{"formula": "C₁₀H₇F₃N₂O₂S", "sg": "P1̄", "xc": "r2SCAN+rVV10", "effective mass of holes at an angle of 24° to [101] [m_0]": 6.7, "effective mass of holes at an angle of 11° to [101̄] [m_0]": 11}
{"formula": "Cs₂OsBr₂Cl₄", "sg": "I4/mmm", "xc": "r2SCAN+rVV10", "hole effective mass in the ab plane [m_0]": 4.7, "hole effective mass along c [m_0]": 3.6}
{"formula": "CsScSnCl₆ (cesium scandium tin chloride)", "sg": "P312", "xc": "r2SCAN+rVV10", "hole effective mass in the ab plane [m_0]": 13, "hole effective mass along c [m_0]": 44}
{"formula": "Cs₂KYAs₂ (cesium potassium yttrium arsenide)", "sg": "Ibam", "xc": "r2SCAN+rVV10", "hole effective mass along c [m_0]": 0.53, "m*_h,a [m_0]": 2.4, "m_h* (∥ b) [m_0]": 21}
{"formula": "PbCu₂F₆ (lead copper fluoride)", "sg": "C2/m", "xc": "r²SCAN", "effective mass of holes at an angle of 11° to [101̄] [m_0]": 9.8, "effective mass of holes at an angle of 6° to [101] [m_0]": 30}
{"formula": "K3PaNp2O9", "sg": "P-3m1", "xc": "r²SCAN", "hole effective mass in the ab plane [m_0]": 5.2, "hole effective mass along c [m_0]": 50}
{"formula": "Na₃Cu₂IrO₆ (sodium copper iridium oxide)", "sg": "C2/m", "xc": "r²SCAN", "m_h* (∥ b) [m_0]": 1.2, "m*_h,a [m_0]": 1.3}
{"formula": "AgBiOSe", "sg": "P4/nmm", "xc": "r²SCAN", "hole effective mass in the ab plane [m_0]": 0.48, "hole effective mass along c [m_0]": 1.0}
{"formula": "Ca5MnSe6", "sg": "C2/m", "xc": "r2SCAN+rVV10", "hole effective mass at 16° from the a axis [m_0]": 1.5, "m_h* (∥ b) [m_0]": 2.4, "valence-band hole effective mass at an angle of 16° to the reciprocal axis c* [m_0]": 3.9}
{"formula": "In₃UBr₇ (indium uranium bromide)", "sg": "P1", "xc": "r2SCAN+U", "effective mass of holes at an angle of 21° to [111] [m_0]": 1.4, "effective mass of holes at an angle of 8° to [111̄] [m_0]": 3.1, "effective mass of holes at an angle of 13° to [11̄0] [m_0]": 6.9}
{"formula": "Ce₄Si₃S₁₂", "sg": "R3c", "xc": "r²SCAN", "hole effective mass along c [m_0]": 16}
{"formula": "CsCaScF₆ (cesium calcium scandium fluoride)", "sg": "Imma", "xc": "r²SCAN", "m_h* (∥ b) [m_0]": 5.8}
{"formula": "Cs3PrHo2S6", "sg": "C2/m", "xc": "r2SCAN+rVV10", "m*_h,a [m_0]": 0.74, "m_h* (∥ b) [m_0]": 0.74, "hole effective mass perpendicular to the ab plane [m_0]": 4.6}
{"formula": "CaYInCl₆ (calcium yttrium indium chloride)", "sg": "P3̄1c", "xc": "r2SCAN+rVV10", "hole effective mass in the ab plane [m_0]": 1.2, "hole effective mass along c [m_0]": 0.93}
{"formula": "Li₂BeSiS₄", "sg": "I4̄", "xc": "r²SCAN", "hole effective mass in the ab plane [m_0]": 1.5, "hole effective mass along c [m_0]": 1.1}
{"formula": "HfTiCl₆ (hafnium titanium chloride)", "sg": "P3̄1c", "xc": "r2SCAN+U+rVV10", "hole effective mass in the ab plane [m_0]": 16}
{"formula": "Gd2O2BrCl", "sg": "P4mm", "xc": "r2SCAN+rVV10", "hole effective mass in the ab plane [m_0]": 1.8, "hole effective mass along c [m_0]": 2.1}
{"formula": "BiMg₂AlO₆ (bismuth magnesium aluminum oxide)", "sg": "R3", "xc": "r²SCAN", "hole effective mass in the ab plane [m_0]": 4.6, "hole effective mass along c [m_0]": 3.4}
{"formula": "RbPaOSe₂", "sg": "P2₁/m", "xc": "r2SCAN+rVV10", "valence-band hole effective mass at an angle of 12° to the reciprocal axis c* [m_0]": 3.5, "m_h* (∥ b) [m_0]": 4.3, "hole effective mass at 12° from the a axis [m_0]": 8.7}
{"formula": "Cd₂Pt₃O₈ (cadmium platinum oxide)", "sg": "R3̄m", "xc": "r²SCAN", "hole effective mass in the ab plane [m_0]": 6.7, "hole effective mass along c [m_0]": 5.6}
{"formula": "Al2(B3O7)(OH)", "sg": "Pnma", "xc": "r²SCAN", "m*_h,a [m_0]": 13, "hole effective mass along c [m_0]": 14, "m_h* (∥ b) [m_0]": 24}
{"formula": "TlPbBiS₃ (thallium lead bismuth sulfide)", "sg": "P2₁/m", "xc": "r2SCAN+rVV10", "m_h* (∥ b) [m_0]": 0.22, "hole effective mass perpendicular to the ab plane [m_0]": 0.35, "m*_h,a [m_0]": 0.91}
{"formula": "C18H12Cl3OP", "sg": "P-1", "xc": "r2SCAN+rVV10", "hole effective mass m_h* at 3° from [010] [m_0]": 2.6, "hole effective mass at 8° from the normal to the bc plane [m_0]": 36}
{"formula": "K₂ZrAs₂ (potassium zirconium arsenide)", "sg": "Ibam", "xc": "r2SCAN+rVV10", "hole effective mass along c [m_0]": 0.25, "m_h* (∥ b) [m_0]": 2.1, "m*_h,a [m_0]": 4.7}